{"compound": "C6H2ClN3O6", "space_group": "P21/c", "method": "r²SCAN+rVV10", "energy above hull [meV/atom]": 740, "cohesive energy [eV/atom]": 4.74, "density [g/cm³]": 1.94}
{"compound": "Fm-3m Cs2SnCl6(100) on F-43m BP(100)", "method": "r²SCAN+rVV10", "work of separation [J/m²]": 0.124, "shortest distance across [Å]": 3.35, "interface dipole [eV]": -0.492}